{"compound": "Ga2 S2 Te1", "space_group": "I41md, no. 109", "system": "antisite tellurium on the gallium sublattice (Te_Ga)", "method": "r2SCAN+rVV10 with HSE06 band edges", "remark": "further charges may be stable", "zero phonon line (electron capture at charge 0) [eV]": 1.65, "relaxation energy (electron capture at charge 0) [eV]": 0.50, "mean phonon energy (electron capture at charge 0) [meV]": 22, "lower bound on the Huang Rhys factor (electron capture at charge 0)": 22.4, "classical barrier to nonradiative capture (electron capture at charge 0) [eV]": 0.66, "emission peak if radiative (electron capture at charge 0) [eV]": 1.15}
{"compound": "P1 Sr1 Te3", "space_group": "P21/c, no. 14", "system": "phosphorus vacancy (V_P)", "method": "r2SCAN+rVV10 with HSE06 band edges", "zero phonon line (hole capture at charge -1) [eV]": 1.09}
{"compound": "ceria (CeO2)", "space_group": "Fm-3m", "system": "interstitial H", "method": "DFT-HSE06", "zero phonon line (hole capture at charge 0) [eV]": 2.89, "relaxation energy (hole capture at charge 0) [eV]": 0.68, "mean phonon energy (hole capture at charge 0) [meV]": 64, "lower bound on the Huang Rhys factor (hole capture at charge 0)": 10.6, "classical barrier to nonradiative capture (hole capture at charge 0) [eV]": 1.80, "emission peak if radiative (hole capture at charge 0) [eV]": 2.21}
{"compound": "pyrochlore Y2Ge2O7", "system": "zirconium replacing yttrium (Zr_Y)", "method": "r2SCAN with HSE06 band edges", "remark": "further charges may be stable", "zero phonon line (hole capture at charge 0) [eV]": 4.50, "relaxation energy (hole capture at charge 0) [eV]": 0.89, "mean phonon energy (hole capture at charge 0) [meV]": 74, "lower bound on the Huang Rhys factor (hole capture at charge 0)": 12.0, "classical barrier to nonradiative capture (hole capture at charge 0) [eV]": 3.69, "emission peak if radiative (hole capture at charge 0) [eV]": 3.62}
{"compound": "Hf3SiO8", "space_group": "I-42m", "system": "Cl on O's site, site 8i at 0.2 0.2 0.42", "method": "r2SCAN with HSE06 band edges", "remark": "further charges may be stable", "zero phonon line (hole capture at charge 0) [eV]": 5.51, "relaxation energy (hole capture at charge 0) [eV]": 0.81, "mean phonon energy (hole capture at charge 0) [meV]": 76, "lower bound on the Huang Rhys factor (hole capture at charge 0)": 10.7, "classical barrier to nonradiative capture (hole capture at charge 0) [eV]": 6.84, "emission peak if radiative (hole capture at charge 0) [eV]": 4.70}
{"compound": "monoclinic HfO2", "space_group": "P21/c, no. 14", "system": "native hafnium interstitial (Hf_i)", "method": "r2SCAN with HSE06 band edges", "remark": "further charges may be stable", "zero phonon line (hole capture at charge +3) [eV]": 3.16, "relaxation energy (hole capture at charge +3) [eV]": 0.86, "emission peak if radiative (hole capture at charge +3) [eV]": 2.31, "emission width at 300 K (hole capture at charge +3) [eV]": 0.62}
{"compound": "Cu1 Ga1 Mg2 Se4", "space_group": "I-42m, no. 121", "system": "hydrogen at an interstitial site (H_i)", "method": "r2SCAN with HSE06 band edges", "remark": "further charges may be stable", "zero phonon line (hole capture at charge -1) [eV]": 1.25, "relaxation energy (hole capture at charge -1) [eV]": 0.37, "mean phonon energy (hole capture at charge -1) [meV]": 33, "classical barrier to nonradiative capture (hole capture at charge -1) [eV]": 0.52, "emission peak if radiative (hole capture at charge -1) [eV]": 0.88, "emission width at 300 K (hole capture at charge -1) [eV]": 0.35}
{"compound": "Ac2 Bi1 Rb3 S6", "space_group": "C2/m, no. 12", "system": "nitrogen replacing sulfur (N_S), 8j site at (0.23, 0.34, 0.71)", "method": "r2SCAN+rVV10 with HSE06 band edges", "zero phonon line (electron capture at charge 0) [eV]": 2.82, "relaxation energy (electron capture at charge 0) [eV]": 0.76, "mean phonon energy (electron capture at charge 0) [meV]": 21, "lower bound on the Huang Rhys factor (electron capture at charge 0)": 35.5, "classical barrier to nonradiative capture (electron capture at charge 0) [eV]": 1.39, "emission peak if radiative (electron capture at charge 0) [eV]": 2.06}
{"compound": "2H-SnS2", "system": "antisite tin on the sulfur sublattice (Sn_S)", "method": "r2SCAN+rVV10 with HSE06 band edges", "remark": "further charges may be stable", "zero phonon line (hole capture at charge +2) [eV]": 1.43, "relaxation energy (hole capture at charge +2) [eV]": 0.53, "mean phonon energy (hole capture at charge +2) [meV]": 24, "lower bound on the Huang Rhys factor (hole capture at charge +2)": 22.1, "classical barrier to nonradiative capture (hole capture at charge +2) [eV]": 0.38, "emission peak if radiative (hole capture at charge +2) [eV]": 0.89}
{"compound": "Ba1 N2 O2 Si2", "space_group": "Pbcn, no. 60", "system": "nitrogen vacancy (V_N)", "method": "r2SCAN with HSE06 band edges", "zero phonon line (electron capture at charge +2) [eV]": 2.35, "relaxation energy (electron capture at charge +2) [eV]": 1.74}
{"compound": "In2TeO6", "space_group": "P321", "system": "C on O's site, site 6g at 0.09 0.21 0.22", "method": "r2SCAN with HSE06 band edges", "remark": "further charges may be stable", "zero phonon line (hole capture at charge +3) [eV]": 2.47, "relaxation energy (hole capture at charge +3) [eV]": 0.98, "mean phonon energy (hole capture at charge +3) [meV]": 65, "lower bound on the Huang Rhys factor (hole capture at charge +3)": 15.1, "emission peak if radiative (hole capture at charge +3) [eV]": 1.49}
{"compound": "Ag2 Cd1 Se3 Si1 Te1", "space_group": "Cm, no. 8", "system": "phosphorus replacing silicon (P_Si)", "method": "r2SCAN+rVV10 with HSE06 band edges", "remark": "further charges may be stable", "zero phonon line (hole capture at charge -1) [eV]": 0.83, "relaxation energy (hole capture at charge -1) [eV]": 0.52}
{"compound": "BaSi4O9", "space_group": "P-6c2", "system": "K on Ba's site", "method": "r2SCAN with HSE06 band edges", "remark": "further charges may be stable", "zero phonon line (electron capture at charge 0) [eV]": 4.90, "relaxation energy (electron capture at charge 0) [eV]": 1.34, "mean phonon energy (electron capture at charge 0) [meV]": 90, "lower bound on the Huang Rhys factor (electron capture at charge 0)": 14.8, "classical barrier to nonradiative capture (electron capture at charge 0) [eV]": 2.38, "emission peak if radiative (electron capture at charge 0) [eV]": 3.57}
{"compound": "distorted-rutile NbO2", "space_group": "I41/a, no. 88", "system": "oxygen vacancy (V_O), crystallographic site 16f, atomic coordinates (0.12, 0.01, 0.26)", "method": "DD-RSH-CAM", "remark": "further charges may be stable; The perfect crystal gains by a distortion that a defect or a carrier set off in another calculation, so it is probably unstable at 0 K, and these numbers are for the undistorted form", "zero phonon line (hole capture at charge 0) [eV]": 0.80, "relaxation energy (hole capture at charge 0) [eV]": 0.35, "mean phonon energy (hole capture at charge 0) [meV]": 60, "classical barrier to nonradiative capture (hole capture at charge 0) [eV]": 0.15, "emission peak if radiative (hole capture at charge 0) [eV]": 0.45, "emission width at 300 K (hole capture at charge 0) [eV]": 0.37}
{"compound": "Ag1 Ga1 Mg2 Te4", "space_group": "I-42m, no. 121", "system": "fluorine replacing tellurium (F_Te)", "method": "r2SCAN+rVV10 with HSE06 band edges", "remark": "further charges may be stable", "zero phonon line (hole capture at charge -1) [eV]": 1.18, "relaxation energy (hole capture at charge -1) [eV]": 0.68, "mean phonon energy (hole capture at charge -1) [meV]": 12, "lower bound on the Huang Rhys factor (hole capture at charge -1)": 57.9, "classical barrier to nonradiative capture (hole capture at charge -1) [eV]": 0.09, "emission peak if radiative (hole capture at charge -1) [eV]": 0.50}
{"compound": "Al6 F21 Na1 Rb2", "space_group": "C2, no. 5", "system": "fluorine vacancy (V_F), 4c site (0.14, 0.72, 0.12)", "method": "r2SCAN with HSE06 band edges", "remark": "By its imaginary polar vibration the perfect crystal would distort at 0 K, and these numbers are for the undistorted form", "zero phonon line (hole capture at charge 0) [eV]": 7.28, "relaxation energy (hole capture at charge 0) [eV]": 2.45, "mean phonon energy (hole capture at charge 0) [meV]": 55, "lower bound on the Huang Rhys factor (hole capture at charge 0)": 44.7, "classical barrier to nonradiative capture (hole capture at charge 0) [eV]": 2.38, "emission peak if radiative (hole capture at charge 0) [eV]": 4.83}
{"compound": "In1 O6 Y3", "space_group": "R-3, no. 148", "system": "nitrogen replacing oxygen (N_O), crystallographic site 18f, atomic coordinates (0.03, 0.21, 0.4)", "method": "r2SCAN with HSE06 band edges", "zero phonon line (electron capture at charge 0) [eV]": 2.92, "relaxation energy (electron capture at charge 0) [eV]": 0.92, "mean phonon energy (electron capture at charge 0) [meV]": 50, "lower bound on the Huang Rhys factor (electron capture at charge 0)": 18.5, "emission peak if radiative (electron capture at charge 0) [eV]": 2.00}
{"compound": "anosovite-type Ta3N5", "system": "molybdenum replacing tantalum (Mo_Ta), crystallographic site 8f, atomic coordinates (0, 0.13, 0.56)", "method": "r2SCAN with HSE06 band edges", "zero phonon line (hole capture at charge 0) [eV]": 1.78, "relaxation energy (hole capture at charge 0) [eV]": 0.46, "mean phonon energy (hole capture at charge 0) [meV]": 72, "lower bound on the Huang Rhys factor (hole capture at charge 0)": 6.4, "classical barrier to nonradiative capture (hole capture at charge 0) [eV]": 0.93, "emission peak if radiative (hole capture at charge 0) [eV]": 1.31}
{"compound": "Al3 N4 Y1", "space_group": "Cm, no. 8", "system": "nickel at an interstitial site (Ni_i)", "method": "r2SCAN with HSE06 band edges", "remark": "further charges may be stable", "zero phonon line (electron capture at charge +1) [eV]": 1.98, "relaxation energy (electron capture at charge +1) [eV]": 0.62, "mean phonon energy (electron capture at charge +1) [meV]": 72, "lower bound on the Huang Rhys factor (electron capture at charge +1)": 8.6, "classical barrier to nonradiative capture (electron capture at charge +1) [eV]": 0.74, "emission peak if radiative (electron capture at charge +1) [eV]": 1.36}
{"compound": "MgHg3Te4", "space_group": "P-43m", "system": "interstitial Te", "method": "r2SCAN+rVV10 with HSE06 band edges", "zero phonon line (hole capture at charge +1) [eV]": 0.43, "relaxation energy (hole capture at charge +1) [eV]": 0.71}
{"compound": "Ag1 F6 Ga1 Mg1", "space_group": "P-31c, no. 163", "system": "fluorine vacancy (V_F)", "method": "r2SCAN with HSE06 band edges", "zero phonon line (hole capture at charge -1) [eV]": 2.70, "relaxation energy (hole capture at charge -1) [eV]": 1.28, "classical barrier to nonradiative capture (hole capture at charge -1) [eV]": 0.39, "emission peak if radiative (hole capture at charge -1) [eV]": 1.41}
{"compound": "Tm4O4(BO3)Cl", "space_group": "P21/c", "system": "Zr on Tm's site, site 4e at 0.07 0.62 0.41", "method": "r2SCAN with HSE06 band edges", "zero phonon line (hole capture at charge 0) [eV]": 5.24, "relaxation energy (hole capture at charge 0) [eV]": 1.14, "mean phonon energy (hole capture at charge 0) [meV]": 65, "lower bound on the Huang Rhys factor (hole capture at charge 0)": 17.6, "classical barrier to nonradiative capture (hole capture at charge 0) [eV]": 3.69, "emission peak if radiative (hole capture at charge 0) [eV]": 4.10}
{"compound": "B4 Ca1 S7", "space_group": "Pmn21, no. 31", "system": "boron vacancy (V_B), Wyckoff position 4b at (0.25, 0.17, 0.39)", "method": "r2SCAN with HSE06 band edges", "remark": "further charges may be stable", "zero phonon line (electron capture at charge -2) [eV]": 1.90, "relaxation energy (electron capture at charge -2) [eV]": 0.45, "mean phonon energy (electron capture at charge -2) [meV]": 46, "lower bound on the Huang Rhys factor (electron capture at charge -2)": 9.8, "classical barrier to nonradiative capture (electron capture at charge -2) [eV]": 1.18, "emission peak if radiative (electron capture at charge -2) [eV]": 1.45}
{"compound": "Cd2ZnO3", "space_group": "Imm2", "system": "Zn vacancy", "method": "r2SCAN with HSE06 band edges", "remark": "further charges may be stable", "zero phonon line (hole capture at charge +1) [eV]": 0.63, "relaxation energy (hole capture at charge +1) [eV]": 0.73}